Calculated properties

SnLi$_2$MgSe$_4$ (I$\bar{4}$) was studied in PBEsol, where its mean atomic volume equals 25.6 Å^3/atom.
Within r2SCAN, chalcopyrite zinc silicon diphosphide (I$\bar{4}$2d) (-0.8% (110) biaxial strain) is found to have a mean atomic volume of 18.7 Å^3/atom.
Within r2SCAN+rVV10, K$_6$SI$_2$Cl$_2$ (C2/m) is found to have a mean atomic volume of 39.9 Å^3/atom.
Within r2SCAN+rVV10, C$_{10}$H$_{10}$AgClN$_4$O$_4$S (P2$_1$2$_1$2) is found to have a mean atomic volume of 10.5 Å^3/atom.